Compound, Symmetry, System, experimental value, Theory, Remark, Result
arsenopyrite-type RuSbTe, P2_1/c, -, "density 8.87 g/cm³ (arsenopyrite type, 298 K, X-ray density)", DFT-r2SCAN, -, crystal density 8.69 g/cm3; crystal binding energy relative to isolated atoms 4.06 eV per atom
Cs7Ni2F11, I4/mmm, -, -, r2SCAN+U, -, net spin moment 0.0 μ_B/atom
TiHfCN, P4/mmm, -, -, DFT-PBE, -, formation energy per atom -1.4 eV per atom
GaBAs2, P-4m2, -, -, PBEsol0, -, calculated band gap 1.5 eV
"GaAs-based alloy (AlAs fraction: 45%, dopant: Be, doping level: 10^19/cm³, growth temp.: 900 °C, anion share: 0.65)", -, -, -, HSE (33% exact exchange) defect energies in mass action, "in holes, at the solubility limit", log10 doping limit (cm⁻³) 19.70
ordered ZnS0.5Se0.5, P-4m2, "neutral point defect V(Zn), (001) biaxial strain ε = -0.8%, 32-atom cell, relative to the pure elements", -, DFT-PBEsol, -, ΔE_f 3.4 eV
TiPI, P3m1, "sheet, 1 layer", -, DFT (LDA), -, cleavage energy 0.3 J m-2
K4HgP2, R-3m, temperature: 300, -, r2SCAN+rVV10, -, "largest principal value of the r2SCAN BTE lattice thermal conductivity tensor at room temperature 1.49 W/m·K; minimum over directions of the lattice thermal conductivity κ_l at room temperature from r2SCAN Boltzmann transport 1.45 W/m·K; lattice thermal conductivity anisotropy ratio κ_max/κ_min at room temperature (BTE, r2SCAN) 1.02; directionally averaged lattice thermal conductivity κ_l at room temperature for a monoisotopic composition (Peierls–Boltzmann equation, r2SCAN) 1.48 W/m·K; mean phonon Γ/ω (r2SCAN+vdW, 300 K) 3.8 %; coherence fraction κ_C/(κ_P + κ_C) at room temperature in vdW-corrected r2SCAN 7 %"
"30 nm of Ge with 3.1×10²⁰ cm⁻³ Ga on 1×10¹⁷ cm⁻³ P, after 20 s at 630 °C", -, -, -, "r2SCAN solubilities by mass action, with pair-diffusion equations", -, active doping level at the surface 30.8 10¹⁹ cm⁻³
B2NP, P-4m2, uniaxial strain ∥ [001]: +1.5%, -, DFT-PBEsol, -, C33 502.4 GPa; C44 240.1 GPa; strain-induced change in total energy 2.708 meV per atom; tension-positive uniaxial stress 6.836 GPa; ν (Hill average) 0.141; polycrystalline longitudinal sound velocity 12.60 km s⁻¹
KLi5Se3, Amm2, -, -, r2SCAN+rVV10, -, static dielectric constant ε_0 7
Tl2HgI4, P21, -, -, DFT-r2SCAN, -, crystal density 6.24 g/cm3; E_hull (compound itself excluded from the hull) 2 meV per atom; crystal binding energy relative to isolated atoms 1.97 eV per atom
LiAgF4, C2/c, -, -, DFT-r2SCAN, -, crystal density 4.42 g/cm3; E_hull (compound itself excluded from the hull) -47 meV per atom; crystal binding energy relative to isolated atoms 3.22 eV per atom
NaEu2InS4, I-42m, -, -, r2SCAN+rVV10, the magnetic order is undecided, net spin moment 1.8 μ_B/atom
Ga2HfO4, P2/m, -, -, "PBEsol, Reuss's bound at 300 K", -, PBEsol-calculated K_Reuss at room temperature 111 GPa
rhombohedral double perovskite Sr2CrOsO6, -, -, -, DFT-r2SCAN, -, electron DOS mass 3.03 m_0; m*_e along the lightest axis 1.83 m_0; maximum directional electron effective mass 1.99 m_0; energy separation to the next conduction band at the CBM 0.10 eV; hole density-of-states effective mass 4.49 m_0; lowest hole effective mass in any crystal direction 2.04 m_0
Sr2CaAg2, P4/mbm, -, -, DFT-r2SCAN, -, E_hull (compound itself excluded from the hull) 2 meV per atom; total DOS at the Fermi energy 0.75 per eV per atom
cubic Ag2MoO4, -, -, density 6.179 g/cm³ (spinel (H1_1)), DFT-r2SCAN, -, crystal density 6.21 g/cm3; E_hull (compound itself excluded from the hull) -25 meV per atom; crystal binding energy relative to isolated atoms 4.56 eV per atom
Tl4GaCl5, R-3m, -, -, DFT-PBE, -, crystal density 5.29 g/cm3; crystal binding energy relative to isolated atoms 2.76 eV per atom
Y2Hg3Pb3, Pmmm, -, -, DFT-r2SCAN, -, average volume per atom 26 Å3/atom
calcite-type ScBO3, -, -, -, DFT-HSE06, -, calculated band gap 6.4 eV
KYThTe4, P2_1/m, -, -, r2SCAN+rVV10, -, crystal density 5.56 g/cm3; E_hull (compound itself excluded from the hull) 46 meV per atom; crystal binding energy relative to isolated atoms 4.61 eV per atom
BaGa2Ge2O8, C2/c, -, -, DFT-r2SCAN, -, electron effective mass 0.42 m_0
indium in silicon (001) strained by −3.7% and exposed to hydrogen at Δμ = −0.12 eV, -, -, -, DFT-r2SCAN, -, surface free energy 0.397 J m-2; chemical potential Δμ at clearing -1.03 eV; mean surface stress τ 1.02 N/m; distance to the nearest phase boundary 0.013 eV; segregation energy E_seg -0.627 eV
InAsO4, P2_1/c, -, -, DFT-HSE06, -, calculated band gap 2.6 eV
calcite-type CrBO3, -, -, -, r2SCANh, -, formation energy per atom -2.6 eV per atom
rucklidgeite (PbBi2Te4), -, -, -, r2SCAN+rVV10, without LO-TO splitting, highest optical phonon frequency at Γ 143 cm^-1
BaSrNCl, R3m, -, -, "r2SCAN, of the electrons alone", -, double refraction 0.162; refractive index 2.152
NaLi3Hg2, P6/mmm, -, -, DFT-r2SCAN, -, crystal density 5.71 g/cm3; E_hull (compound itself excluded from the hull) 51 meV per atom; crystal binding energy relative to isolated atoms 1.37 eV per atom; total DOS at the Fermi energy 0.35 per eV per atom
NaSc2I6, P312, -, -, r2SCAN+rVV10, -, maximum local magnetic moment 0.30 Bohr magnetons; μ_0M_s 0.00 T; energy of the lowest non-ferromagnetic order relative to the ferromagnetic state -26.2 meV per magnetic atom
CaAu2, P6/mmm, -, -, DFT-r2SCAN, -, formation energy per atom -0.7 eV per atom
TaWC, P3m1, -, -, PET-OMAD-S (machine-learned potential), -, C44 103.2 GPa; ν (Hill average) 0.308; polycrystalline longitudinal sound velocity 5.208 km s⁻¹; aggregate shear-wave velocity V_S 2.744 km s⁻¹; Debye temperature from elastic wave velocities 389.4 K